DFT results

r2SCAN+rVV10 gives Cs2MnSe2 [No. 72] an average QTAIM charge of Cs of 0.77 e, an average QTAIM charge of Mn of 1.04 e and an average QTAIM charge of Se of -1.28 e.